Simulation summary

| Formula | Space group | Functional | Unscreened Drude plasma energy [eV] | Minimum unscreened plasma energy over polarizations [eV] | Lowest volume plasmon energy Ep [eV] | Plasmonic figure of merit −ε′/ε″ at 633 nm | Solar absorptance at zero transmittance [%] | Visible light transmittance of a 10 nm film [%] |
|---|---|---|---|---|---|---|---|---|
| PdNi3Se8 | C2/m | r2SCAN+rVV10 | 2.88 | 2.67 | 20.23 | 0.04 | 47 | 24 |